With PET-OMat-S (machine-learned potential), we obtain for Cs2ThI6 [Fm-3m] a unit cell volume (36 atoms) of 1895 Å³. Calculations on CsRb3HFBr2 [Pm] with DFT-PBEsol yield a unit-cell volume of 261.9 Å³, a number of formula units Z of 1 and a volume per atom of 32.74 Å³.